DFT results

| compound | space group | method | result |
|---|---|---|---|
| tantalum hemicarbide | R-3m, rhombohedral | PBEsol | volume of the conventional unit cell (hexagonal axes, Z = 3) 123.5 Å³ |
| Ba2Zn4AlSn3 | P-4m2, tetragonal | PBEsol | volume of the unit cell (10 atoms) 237.8 Å³ |
| MoTiSiC3 | P3m1, trigonal | MS-PBEl | unit-cell volume (Z = 1) 73.12 Å³; volume per atom 12.19 Å³ |
| SrFeN2 | Cmce, orthorhombic | PET-OMat-S (machine-learned potential) | unit cell volume (Z = 8) 456.1 Å³ |
| Ag2HgSnS2Se2 | Fmm2, orthorhombic | r2SCAN | unit-cell volume 844.6 Å³; number of formula units Z 4; volume per atom 26.39 Å³ |
| Mo6SbAs | Pm-3 | SG4 | unit cell volume 124.2 Å³; number of atoms in the cell 8 |
| ReMo2PtTe8 | P2/m | rev-vdW-DF2 | volume of the conventional unit cell 305.5 Å³; number of atoms in the cell 12 |
| Ag3Te | P63/mmc, hexagonal | r²SCAN+SOC | conventional cell volume 166.8 Å³; number of atoms in the cell 8 |